Calculated properties

r2SCAN+rVV10 with HSE06 band edges run on InAlSb2 (I-42d), Sb vacancy (remark: further charges may be stable) finished: zero-phonon energy for electron capture at a centre of charge +1 = 0.68 eV, lattice relaxation energy for electron capture by the +1 charge state = 0.24 eV, ⟨ħω⟩ (e⁻ capture, initial q = +1) = 13 meV, lower-bound Huang-Rhys factor for capture of an electron by the defect with charge +1 = 18.8, classical CC-diagram barrier to nonradiative electron trapping by a defect of charge +1 = 0.20 eV, PL peak position for radiative electron capture by the +1 charge state = 0.44 eV
r2SCAN+rVV10 with HSE06 band edges run on h-BN (P63/mmc), interstitial P finished: zero-phonon transition energy for hole capture by the q = -1 defect = 2.87 eV, relaxation energy for hole capture in charge state -1 = 0.68 eV, ⟨ħω⟩ (h⁺ capture, initial q = -1) = 97 meV, lower-bound estimate of the Huang–Rhys parameter S for hole trapping in charge state -1 = 7.0, classical activation barrier to radiationless hole capture at a centre of charge -1 = 1.77 eV, photoluminescence peak energy for radiative recombination of a valence-band hole with the defect in charge state -1 = 2.19 eV
r2SCAN with HSE06 band edges run on Mg3MoN4 (Pmn21), Fe on Mg's site, site 4b at 0.25 0.33 0.5 finished: zero-phonon transition energy for hole capture by the q = 0 defect = 2.49 eV, relaxation energy for hole capture in charge state 0 = 0.43 eV, ⟨ħω⟩ (h⁺ capture, initial q = 0) = 81 meV, photoluminescence peak energy for radiative recombination of a valence-band hole with the defect in charge state 0 = 2.05 eV
r2SCAN with HSE06 band edges run on olivine-type MgAl2S4, sulfur self-interstitial (S_i) finished: zero-phonon transition energy for hole capture by the q = -2 defect = 2.66 eV, relaxation energy for hole capture in charge state -2 = 0.85 eV, ⟨ħω⟩ (h⁺ capture, initial q = -2) = 36 meV, lower-bound estimate of the Huang–Rhys parameter S for hole trapping in charge state -2 = 23.3, classical activation barrier to radiationless hole capture at a centre of charge -2 = 0.97 eV, photoluminescence peak energy for radiative recombination of a valence-band hole with the defect in charge state -2 = 1.81 eV
r2SCAN with HSE06 band edges run on Bi3In4S10 (P-1, No. 2), vacant bismuth site (Va_Bi), site 2i at 0.08 0.25 0.12 (remark: further charges may be stable) finished: zero-phonon transition energy for hole capture by the q = +2 defect = 0.85 eV, relaxation energy for hole capture in charge state +2 = 0.73 eV, ⟨ħω⟩ (h⁺ capture, initial q = +2) = 13 meV, lower-bound estimate of the Huang–Rhys parameter S for hole trapping in charge state +2 = 56.9, classical activation barrier to radiationless hole capture at a centre of charge +2 = 0.01 eV
r2SCAN+rVV10 with HSE06 band edges run on Mg2ZnTe3 (Cc), Te on Zn's site finished: zero-phonon transition energy for hole capture by the q = -1 defect = 1.73 eV, relaxation energy for hole capture in charge state -1 = 0.90 eV, ⟨ħω⟩ (h⁺ capture, initial q = -1) = 11 meV, lower-bound estimate of the Huang–Rhys parameter S for hole trapping in charge state -1 = 81.1, classical activation barrier to radiationless hole capture at a centre of charge -1 = 0.20 eV, photoluminescence peak energy for radiative recombination of a valence-band hole with the defect in charge state -1 = 0.84 eV
r2SCAN with HSE06 band edges run on ordered Ba0.25Sr0.75F2 (Pm-3m, No. 221), potassium-on-barium substitution (K_Ba) (remark: further charges may be stable) finished: zero-phonon energy for electron capture at a centre of charge 0 = 6.21 eV, lattice relaxation energy for electron capture by the 0 charge state = 3.06 eV, ⟨ħω⟩ (e⁻ capture, initial q = 0) = 44 meV, lower-bound Huang-Rhys factor for capture of an electron by the defect with charge 0 = 69.2, classical CC-diagram barrier to nonradiative electron trapping by a defect of charge 0 = 0.82 eV, PL peak position for radiative electron capture by the 0 charge state = 3.16 eV
r2SCAN+rVV10 with HSE06 band edges run on 2H-MoS2 (P63/mmc, No. 194), bismuth-on-sulfur substitution (Bi_S) finished: zero-phonon energy for electron capture at a centre of charge 0 = 1.15 eV, lattice relaxation energy for electron capture by the 0 charge state = 0.07 eV, PL peak position for radiative electron capture by the 0 charge state = 1.08 eV, photoluminescence linewidth at 300 K for recombination of a conduction-band electron with the defect in charge state 0 = 0.14 eV
r2SCAN with HSE06 band edges run on SrSeO4 (P21/c), interstitial Sr (remark: further charges may be stable) finished: zero-phonon transition energy for hole capture by the q = 0 defect = 3.04 eV, relaxation energy for hole capture in charge state 0 = 1.74 eV, ⟨ħω⟩ (h⁺ capture, initial q = 0) = 24 meV, lower-bound estimate of the Huang–Rhys parameter S for hole trapping in charge state 0 = 72.5, classical activation barrier to radiationless hole capture at a centre of charge 0 = 0.24 eV, photoluminescence peak energy for radiative recombination of a valence-band hole with the defect in charge state 0 = 1.30 eV
r2SCAN with HSE06 band edges run on Tb3WO6(BO3) (P63, No. 173), nitrogen-on-oxygen substitution (N_O), site 6c at 0.13 0.62 0.22 finished: zero-phonon energy for electron capture at a centre of charge 0 = 2.89 eV, lattice relaxation energy for electron capture by the 0 charge state = 1.31 eV, ⟨ħω⟩ (e⁻ capture, initial q = 0) = 53 meV, lower-bound Huang-Rhys factor for capture of an electron by the defect with charge 0 = 24.6, classical CC-diagram barrier to nonradiative electron trapping by a defect of charge 0 = 0.48 eV, PL peak position for radiative electron capture by the 0 charge state = 1.58 eV
r2SCAN+rVV10 with HSE06 band edges run on 2H-SnS2 (P-3m1, No. 164), tin self-interstitial (Sn_i) (remark: further charges may be stable) finished: zero-phonon energy for electron capture at a centre of charge +3 = 1.25 eV, lattice relaxation energy for electron capture by the +3 charge state = 0.19 eV, ⟨ħω⟩ (e⁻ capture, initial q = +3) = 32 meV, lower-bound Huang-Rhys factor for capture of an electron by the defect with charge +3 = 5.9, classical CC-diagram barrier to nonradiative electron trapping by a defect of charge +3 = 1.50 eV, PL peak position for radiative electron capture by the +3 charge state = 1.06 eV
r2SCAN with HSE06 band edges run on Mg3TeO6 (R3, No. 146), fluorine-on-oxygen substitution (F_O), site 9b at 0.05 0.37 0.28 finished: zero-phonon transition energy for hole capture by the q = 0 defect = 3.84 eV, relaxation energy for hole capture in charge state 0 = 1.57 eV, ⟨ħω⟩ (h⁺ capture, initial q = 0) = 66 meV, lower-bound estimate of the Huang–Rhys parameter S for hole trapping in charge state 0 = 23.6, classical activation barrier to radiationless hole capture at a centre of charge 0 = 0.83 eV, photoluminescence peak energy for radiative recombination of a valence-band hole with the defect in charge state 0 = 2.27 eV
r2SCAN+rVV10 with HSE06 band edges run on CsSbH2Cl8 (P-1, No. 2), molybdenum-on-antimony substitution (Mo_Sb) finished: zero-phonon energy for electron capture at a centre of charge +1 = 2.11 eV, lattice relaxation energy for electron capture by the +1 charge state = 0.43 eV, ⟨ħω⟩ (e⁻ capture, initial q = +1) = 57 meV, lower-bound Huang-Rhys factor for capture of an electron by the defect with charge +1 = 7.5, classical CC-diagram barrier to nonradiative electron trapping by a defect of charge +1 = 1.64 eV, PL peak position for radiative electron capture by the +1 charge state = 1.68 eV
r2SCAN with HSE06 band edges run on BaAl4O7 (Pnma, No. 62), magnesium-on-aluminum substitution (Mg_Al), site 8d at 0.16 0.0 0.8 (remark: further charges may be stable) finished: zero-phonon energy for electron capture at a centre of charge 0 = 4.17 eV, lattice relaxation energy for electron capture by the 0 charge state = 1.63 eV, ⟨ħω⟩ (e⁻ capture, initial q = 0) = 57 meV, classical CC-diagram barrier to nonradiative electron trapping by a defect of charge 0 = 0.99 eV, PL peak position for radiative electron capture by the 0 charge state = 2.54 eV, photoluminescence linewidth at 300 K for recombination of a conduction-band electron with the defect in charge state 0 = 0.80 eV
r2SCAN with HSE06 band edges run on wurtz-kesterite Li2ZnSnSe4, vacant selenium site (Va_Se), site 2a at 0.87 0.35 0.75 (remark: further charges may be stable) finished: zero-phonon energy for electron capture at a centre of charge +1 = 1.80 eV, lattice relaxation energy for electron capture by the +1 charge state = 0.74 eV, ⟨ħω⟩ (e⁻ capture, initial q = +1) = 21 meV, lower-bound Huang-Rhys factor for capture of an electron by the defect with charge +1 = 34.8, classical CC-diagram barrier to nonradiative electron trapping by a defect of charge +1 = 0.39 eV, PL peak position for radiative electron capture by the +1 charge state = 1.07 eV
r2SCAN with HSE06 band edges run on Zn4P6N12S (I-43m, No. 217), vacant zinc site (Va_Zn) finished: zero-phonon energy for electron capture at a centre of charge -1 = 3.88 eV, lattice relaxation energy for electron capture by the -1 charge state = 0.68 eV, ⟨ħω⟩ (e⁻ capture, initial q = -1) = 48 meV, lower-bound Huang-Rhys factor for capture of an electron by the defect with charge -1 = 14.0, classical CC-diagram barrier to nonradiative electron trapping by a defect of charge -1 = 3.78 eV, PL peak position for radiative electron capture by the -1 charge state = 3.20 eV